CuAg8Sb3 (P3m1)
functional: GGA-PBEsol
atomic volume: 19 A^3/atom

CuPd2La2 (Immm)
functional: r²SCAN
product of resistivity and electron mean free path along the least favourable axis: 19.1 ×10⁻¹⁶ Ω m²

IrPtTe6 (R-3)
functional: r2SCAN+rVV10
total DOS at the Fermi energy calculated with SOC: 0.35 per eV per atom

Zr2CuAsP (P3m1)
functional: AM05
DOS near E_F (about ±0.2 eV): 0.473 states/eV per atom